DFT results

According to r2SCAN, trigonal Ag2 As2 Ba1 Ca1 [P-3m1, trigonal] (biaxially strained by +2% in the (11-20) plane) has a strain normal to the (11-20) plane of -1.138 %. According to r2SCAN, trigonal Cu1 Ni1 Sb2 [P-3m1, trigonal] (biaxially strained by -1% in the (11-20) plane) has a strain normal to the (11-20) plane of 0.892 %.